cubic ScMg₄Sr in F-43m, cubic was studied in DFT (r2SCAN), where its frequency of the lowest Γ-point optical mode (negative values denote imaginary frequencies) equals 120.0 cm^-1.

tetragonal PtNb in P4/mmm, tetragonal was studied in MACE-MPA-0 (machine-learned potential), where its frequency of the lowest Γ-point optical mode (negative values denote imaginary frequencies) equals 124.6 cm^-1.

rhombohedral Cd₂Mg₂S₃Te in R3m, rhombohedral was studied in DFT (r2SCAN), where its frequency of the lowest Γ-point optical mode (negative values denote imaginary frequencies) equals 33.41 cm^-1.

Within DFT (r2SCAN), cubic Bi₄PtPd₃La₄ in P-43m, cubic is found to have a frequency of the lowest Γ-point optical mode (negative values denote imaginary frequencies) of 60.19 cm^-1.

In the lab, unstrained TiSrO3 (cubic, Pm-3m) shows a refractive index of 2.41 (298 K). In the lab, unstrained TiSrO3 (perovskite, Pm-3m) shows an electronic permittivity of 5.2. monoclinic TiSrO₃ in P2₁/m, monoclinic (uniaxial strain ε = +3% along [001]) was studied in DFT (PBEsol), where its frequency of the lowest Γ-point optical mode (negative values denote imaginary frequencies) equals 60.72 cm^-1, its mean clamped-ion dielectric constant equals 3.570 and its direction-averaged n(0) equals 1.889.

RbKLiP in P63mc was studied in DFT (PBEsol), where its frequency of the lowest Γ-point optical mode (negative values denote imaginary frequencies) equals 16.22 cm^-1.

monoclinic ordered In₀.₇₅Ga₀.₂₅Sb in Pm, monoclinic was studied in DFT (PBEsol), where its frequency of the lowest Γ-point optical mode (negative values denote imaginary frequencies) equals 27.80 cm^-1.

Within DFT (PBEsol), trigonal BaLi₂Te₂ in P-3m1, trigonal is found to have a frequency of the lowest Γ-point optical mode (negative values denote imaginary frequencies) of 68.21 cm^-1, a mean clamped-ion dielectric constant of 5.829, an average κL at 300 K of 5.009 W/m·K, a phonon thermal conductivity perpendicular to the c-axis at 300 K of 5.248 W/m·K, a κL,c(300 K) of 4.530 W/m·K and a directionally averaged lattice thermal conductivity at 300 K without isotope scattering of 5.178 W/m·K.

trigonal Zn₂TlCsP₂ in P-3m1, trigonal was studied in DFT-LDA, where its frequency of the lowest Γ-point optical mode (negative values denote imaginary frequencies) equals 37.23 cm^-1.

Ta5Rh in P4/mmm (+2% biaxial strain in the (001) plane, other dimensions held) was studied in DFT (PBEsol), where its frequency of the lowest Γ-point optical mode (negative values denote imaginary frequencies) equals 67.12 cm^-1.

VAg in P4/nmm (at 16 GPa) was studied in HSE12s, where its frequency of the lowest Γ-point optical mode (negative values denote imaginary frequencies) equals 148.7 cm^-1.

hexagonal VYN₂ in P6₃/mmc, hexagonal was studied in DFT (r2SCAN), where its frequency of the lowest Γ-point optical mode (negative values denote imaginary frequencies) equals 102.1 cm^-1.